## PdPt14Zn (Amm2)
DFT-r2SCAN results
resistivity–mean free path product along the worst axis: 14.7 ×10⁻¹⁶ Ω m²

## Co2Si (Pbcm)
DFT-r2SCAN results
resistivity–mean free path product along the worst axis: 40.2 ×10⁻¹⁶ Ω m²

## Ti3NbIn2 (P-3m1)
DFT-r2SCAN results
resistivity–mean free path product along the worst axis: 20.9 ×10⁻¹⁶ Ω m²

## NbCuZn (I4mm)
DFT-r2SCAN results
resistivity–mean free path product along the worst axis: 17.1 ×10⁻¹⁶ Ω m²

## NiRh4CuGa2 (P4/mmm)
DFT-r2SCAN results
resistivity–mean free path product along the worst axis: 14.6 ×10⁻¹⁶ Ω m²
current spin polarization: 43 %

## Li4Tl3Sn (I4/mmm)
DFT-r2SCAN results
resistivity–mean free path product along the worst axis: 16.5 ×10⁻¹⁶ Ω m²

## ordered ZnGa0.25Al1.75 (P-3m1)
DFT-r2SCAN results
resistivity–mean free path product along the worst axis: 7.36 ×10⁻¹⁶ Ω m²

## Zr3Co2Zn9 (Immm)
DFT-r2SCAN results
resistivity–mean free path product along the worst axis: 27.8 ×10⁻¹⁶ Ω m²
current spin polarization: 37 %

## Sr2Au4Zn3Ga (P-4m2)
DFT-r2SCAN results
resistivity–mean free path product along the worst axis: 31.8 ×10⁻¹⁶ Ω m²

## Ca4Ag2O (I4/mmm)
DFT-r2SCAN results
resistivity–mean free path product along the worst axis: 116 ×10⁻¹⁶ Ω m²

## Dy2Cu2In (P4/mbm)
DFT-r2SCAN results
resistivity–mean free path product along the worst axis: 18.4 ×10⁻¹⁶ Ω m²

## LaRh6Ge3Si (P-6m2)
DFT-r2SCAN results
resistivity–mean free path product along the worst axis: 23.0 ×10⁻¹⁶ Ω m²

## LaPdPt2Ga2 (P-3m1)
DFT-r2SCAN results
resistivity–mean free path product along the worst axis: 37.3 ×10⁻¹⁶ Ω m²

## Ta5Nb4Au2 (P-1)
DFT-r2SCAN results
resistivity–mean free path product along the worst axis: 18.8 ×10⁻¹⁶ Ω m²

## Hf2AuSb3 (P-4m2)
DFT-r2SCAN results
resistivity–mean free path product along the worst axis: 34.2 ×10⁻¹⁶ Ω m²

## MoFe14Si (Cmmm)
DFT-r2SCAN results
resistivity–mean free path product along the worst axis: 22.1 ×10⁻¹⁶ Ω m²
current spin polarization: 34 %